Task: estimate the PBEsol+D3(BJ) result for half-Heusler lithium zinc antimonide.
Answer: conventional cell volume 237.2 Å³ and number of formula units Z 4

Task: estimate the r²SCAN result for KBa2RuNb2O9 [P-3m1, trigonal].
Answer: cell volume V 196.8 Å³ and number of formula units Z 1

Q: What does r²SCAN give for AgSbSeS2 [Cm, monoclinic]?
A: The cell volume is 512.1 Å³ and the number of atoms in the cell is 20.

Task: estimate the r2SCAN+D3(BJ) result for Hf2TiSe6 [C2/m, monoclinic].
Answer: volume of the unit cell (Z = 2) 433.3 Å³ and volume per atom 24.07 Å³

Task: estimate the PET-MAD-S 1.6 (machine-learned potential) result for HfTa2Ge2 [P4/mbm, tetragonal].
Answer: unit-cell volume 170.7 Å³ and number of atoms in the cell 10

Task: estimate the r²SCAN result for scheelite-type potassium pertechnetate.
Answer: unit cell volume (24 atoms) 403.9 Å³ and volume per atom 16.83 Å³

Q: What does r2SCAN+rVV10 give for CdAlBiTe [R3m]?
A: The unit cell volume (hexagonal axes, 12 atoms) is 396.6 Å³ and the volume per atom is 33.05 Å³.

Task: estimate the SCAN result for Ti3VCN3 [Amm2].
Answer: unit-cell volume (Z = 2) 150.4 Å³ and volume per atom 9.397 Å³